Interstitial F in CaSn2F6 in P-1 was studied in r2SCAN+rVV10 with HSE06 band edges, where its zero phonon line (electron capture at charge 0) equals 2.70 eV, its relaxation energy (electron capture at charge 0) equals 1.57 eV, its emission peak if radiative (electron capture at charge 0) equals 1.12 eV and its emission width at 300 K (electron capture at charge 0) equals 0.75 eV.

Within r2SCAN+rVV10, In₅AgSe₄S₄ in #111 (T/K = 300) is found to have a lattice thermal conductivity (a) of 2.2 W/(m K), a lattice thermal conductivity (b) of 2.2 W/(m K) and a lattice thermal conductivity (c) of 0.93 W/(m K).